Simulation summary

| Compound | Space group | System | Functional | Remark | Result |
|---|---|---|---|---|---|
| cubic Sc2O3 | - | point defect Va(Sc) | PBE0 | the host may rearrange around v_Sc(+2); the host may rearrange around v_Sc(+1); a lower state of v_Sc(+2) may be missing | (+/2+) charge transition level above the VBM 1.07 eV |
| BaCdBi2 | I4/mmm | - | r²SCAN+rVV10 | - | electronic DOS at the Fermi energy 0.16 per eV per atom |